Computed values

formula & space group & method & result \\
\hline
C9H11ClN2O & P-1 & rVV10 & volume of the conventional unit cell 470.0 Å³; number of atoms in the cell 48; volume per atom 9.792 Å³ \\
C4 Nb3 Ti1 & Pm$\bar{3}$m, No. 221 & PBEsol & volume of the conventional unit cell (8 atoms) 86.04 Å³; volume per atom 10.76 Å³ \\
Co2 Gd2 Ni7 Sn1 & Cmmm, No. 65 & PBE+U & conventional cell volume 351.6 Å³; number of formula units Z 2 \\
Lu1 S4 Sc2 & C2/m, No. 12 & HSE06 & unit-cell volume 293.2 Å³; number of atoms in the cell 14 \\
Cs3K2V3F11 & C2/m & r²SCAN+U & unit cell volume 695.4 Å³; number of atoms in the cell 38 \\
Co3 Fe1 Mn1 Ni3 & Cmmm, No. 65 & PBEsol & unit cell volume 338.4 Å³; number of atoms in the cell 32 \\
C2 Ge1 O8 Si1 & P1, No. 1 & PBE & unit cell volume 151.1 Å³; number of formula units Z 1 \\
Al1 O8 Pt2 Ta1 & Immm, No. 71 & r2SCAN & unit cell volume (24 atoms) 255.6 Å³ \\
Nb2TiGeC4 & P3m1 & HSEsol+SOC & conventional cell volume 103.7 Å³; number of formula units Z 1; volume per atom 12.96 Å³ \\
Cu3In3SeS5 & P31m & PET-OMat-S (machine-learned potential) & unit-cell volume 269.0 Å³; number of formula units Z 1 \\
Al8P5As3 & Pm & PBEsol & unit cell volume 342.4 Å³; number of formula units Z 1; volume per atom 21.40 Å³ \\
HfNi2Ga & Fm-3m & PBEsol & unit cell volume (16 atoms) 215.4 Å³ \\
O5 Pb2 Sc2 & P4/mmm, No. 123 & r2SCAN & unit-cell volume (Z = 1) 133.5 Å³ \\
CdBeSi2N4 & I-4 & r2SCAN & unit cell volume (16 atoms) 161.6 Å³; volume per atom 10.10 Å³ \\
Ni4 Pt1 Zr1 & F$\bar{4}$3m, No. 216 & LDA & unit cell volume 292.7 Å³; number of atoms in the cell 24 \\
open-framework Si (Si24) & Cmcm & r2SCAN & unit cell volume 520.8 Å³; number of atoms in the cell 24 \\
Mn1 Ti2 Zr1 & P4/mmm, No. 123 & r2SCAN & conventional cell volume 66.48 Å³; number of atoms in the cell 4 \\
As2 Bi2 S1 Te5 & R3m, No. 160 & rVV10 & conventional cell volume (hexagonal axes, 30 atoms) 931.2 Å³ \\
Hg3 In1 Na8 Pb4 & P$\bar{6}$m2, No. 187 & LDA & unit cell volume (16 atoms) 420.2 Å³ \\
Cd4Mg3Se2Te5 & R3m & HSE06 & volume of the conventional unit cell (hexagonal axes) 1370 Å³; number of atoms in the cell 42 \\
Na2H2ClF3 & Pm & PBEsol & unit-cell volume (Z = 1) 115.7 Å³ \\
Cs1 Np1 O6 Os1 & Imma, No. 74 & r2SCAN & volume of the conventional unit cell 596.9 Å³; number of atoms in the cell 36 \\
SnCuP & P-62m & PET-OMAD-S (machine-learned potential) & cell volume (Z = 3) 154.9 Å³ \\
Co1 Cs2 O3 & Cmce, No. 64 & r²SCAN+U & cell volume V (Z = 8) 1040 Å³ \\